Simulation summary

Within r²SCAN, copper zinc aluminum sulfide (CuZnAlS3) in C2221 is found to have a volume of the conventional unit cell (24 atoms) of 452.4 Å³.
Within MACE-MPA-0 (machine-learned potential), Sr2HfNbO6 in I4/m is found to have a volume of the conventional unit cell of 275.5 Å³ and a number of atoms in the cell of 20.